Calculated properties

Compound; Symmetry; Method; Result
HfIr; Cmcm; DFT (r2SCAN); "volume of the conventional unit cell 142.1 Å³; number of atoms in the cell 8"
Bi₄Co₃TcO₁₂; Pmm2, No. 25; DFT (r2SCAN); volume of the conventional unit cell (Z = 1) 270.4 Å³
VRuSi; Pnma; DFT (PBE); "volume of the conventional unit cell 164.4 Å³; number of atoms in the cell 12; volume per atom 13.70 Å³"
Li₂TaNbS₆; R3̄, No. 148; SevenNet-l3i5 (machine-learned potential); "volume of the conventional unit cell (hexagonal axes) 572.6 Å³; number of formula units Z 3"
Zr₂CSe MAX phase; P6₃/mmc, No. 194; SevenNet-0 (machine-learned potential); "volume of the conventional unit cell (Z = 2) 133.6 Å³; volume per atom 16.70 Å³"
TiMoRu₂; P4/mmm, No. 123; DFT (PBE); "volume of the conventional unit cell 58.86 Å³; number of formula units Z 1"
Sn; P6̄2m, No. 189; PET-OMAD-S (machine-learned potential); volume of the conventional unit cell (9 atoms) 236.6 Å³
In2Ga2Te3S; Cmmm; DFT (PBEsol); volume of the conventional unit cell (32 atoms) 866.1 Å³
HfTi₂Zn; P4/mmm, No. 123; DFT (r2SCAN); "volume of the conventional unit cell 69.13 Å³; number of atoms in the cell 4; volume per atom 17.28 Å³"
L12 PtAu₃; -; PET-OMAD-S (machine-learned potential); "volume of the conventional unit cell 65.48 Å³; number of atoms in the cell 4; volume per atom 16.37 Å³"
HfRh₂Co; P4/mmm, No. 123; DFT (r2SCAN); "volume of the conventional unit cell 58.82 Å³; number of atoms in the cell 4"
Pd₆Cd; R3̄, No. 148; HISS; "volume of the conventional unit cell (hexagonal axes) 327.3 Å³; number of atoms in the cell 21"
Pr₂SiO₄(CN₂); P1̄, No. 2; DFT (r2SCAN); "volume of the conventional unit cell 273.0 Å³; number of atoms in the cell 20"
Ca2ZnCoSi4O12; C2; PBE+U; "volume of the conventional unit cell 456.5 Å³; number of formula units Z 2"
Cs₂SiS₃; C2/m, No. 12; DFT (PBEsol); "volume of the conventional unit cell 777.5 Å³; number of atoms in the cell 24"
ScSn; Cmcm; BEEF-vdW; "volume of the conventional unit cell 193.6 Å³; number of atoms in the cell 8"
Na₂OsNbO₆; C2/m, No. 12; DFT (r2SCAN); "volume of the conventional unit cell 229.6 Å³; number of atoms in the cell 20; volume per atom 11.48 Å³"
Mg₂ScNbO₆; R3, No. 146; SevenNet-0 (machine-learned potential); "volume of the conventional unit cell (hexagonal axes) 341.5 Å³; number of formula units Z 3; volume per atom 11.38 Å³"
Zr₄Si₄SeS₃; I4mm, No. 107; DFT (r2SCAN); "volume of the conventional unit cell 420.6 Å³; number of atoms in the cell 24; volume per atom 17.53 Å³"
ZnAl₃As₃I₂; C222₁, No. 20; r2SCAN+rVV10; "volume of the conventional unit cell 970.9 Å³; number of formula units Z 4; volume per atom 26.97 Å³"
elpasolite Cs₂LiLaCl₆; -; DFT (PBEsol); volume of the conventional unit cell (40 atoms) 1186 Å³
MnFeSe₂; P4̄m2, No. 115; rev-vdW-DF2; "volume of the conventional unit cell (4 atoms) 72.41 Å³; volume per atom 18.10 Å³"
InGa₂AlO₆; R3, No. 146; AM05; "volume of the conventional unit cell (hexagonal axes) 309.2 Å³; number of formula units Z 3"
Bi₂S₃; P2₁/m, No. 11; DFT (r2SCAN); "volume of the conventional unit cell 293.6 Å³; number of atoms in the cell 10; volume per atom 29.36 Å³"
TlAgMnSnBr6; R3; DFT (PBEsol); "volume of the conventional unit cell (hexagonal axes) 894.4 Å³; number of atoms in the cell 30; volume per atom 29.81 Å³"
CrRh₂; P6₃/mmc, No. 194; vdW-DF2; "volume of the conventional unit cell 86.88 Å³; number of atoms in the cell 6; volume per atom 14.48 Å³"
FeSi₂; C2/m, No. 12; DFT (r2SCAN); "volume of the conventional unit cell 144.5 Å³; number of formula units Z 4; volume per atom 12.04 Å³"
Cu3Ga2Sb; P4/mmm; AM05; "volume of the conventional unit cell 91.68 Å³; number of formula units Z 1"
Mg3Ge2; R-3c; DFT (r2SCAN); "volume of the conventional unit cell (hexagonal axes) 611.7 Å³; number of formula units Z 6; volume per atom 20.39 Å³"
Ir4HgIn3; P4/mmm; DFT (r2SCAN); "volume of the conventional unit cell 135.3 Å³; number of atoms in the cell 8"
Zn₂Cd₂SSeTe₂; Fmm2, No. 42; Stillinger-Weber (force field); "volume of the conventional unit cell 870.2 Å³; number of formula units Z 4"
K2Mn(SO4)2·2H2O; P-1; r2SCAN+rVV10; volume of the conventional unit cell (Z = 2) 436.6 Å³